Computed values

When NiSi(BO3)2 [#148] is calculated with HSE, the sizes of the largest moments within atomic spheres (Ni) is 1.75 μB.

We ran HSE on PdCrBr6 [C2/m] and found that its sizes of the largest moments within atomic spheres (Cr) is 2.91 μB and its sizes of the largest moments within atomic spheres (Br) is 0.35 μB.

We ran HSE on Zn2FeTaO6 [#11] and found that its sizes of the largest moments within atomic spheres (Fe) is 4.07 μB.